Simulation summary

HSE06 run on CdNbVO6 [#38] (remark: doubtful: the cell and its end members may not have kept one structure) finished: excess enthalpy over a mechanical mixture of Amm2 CdV2O6 and Amm2 CdNb2O6 = 0.083 meV/atom